First-principles data

r2SCAN predicts that Mg₆AlSn in P4/mmm has a mean Bader charge on magnesium atoms of 1.22 e, a mean Bader charge on aluminum atoms of -3.95 e and a mean Bader charge on tin atoms of -3.35 e.
r2SCAN gives GdScO₃ in Imma a conduction-band density-of-states effective mass of 19 m_0, a conduction band effective density of states Nc at 300 K of 2.1e+21 cm⁻³, an energy offset of the next same-spin conduction band of 0.00 eV, an effective mass (holes) of 1.3 m_0, a hole density-of-states effective mass of 1.3 m_0 and a 300 K effective density of valence-band states NV of 3.9e+19 cm⁻³.